Computed values

## SrC2-I
r2SCAN results
highest polar longitudinal frequency: 346 cm-1

## InCu2BSe4 (space group I-4)
r2SCAN results
highest polar longitudinal frequency: 531 cm-1

## FeSb2F12 (space group P-1)
r2SCAN+U+rVV10 and HSE06 results
highest polar longitudinal frequency: 723 cm-1

## Ba2AgP2O8 (space group C2/m)
r2SCAN and HSE06 results
highest polar longitudinal frequency: 1133 cm-1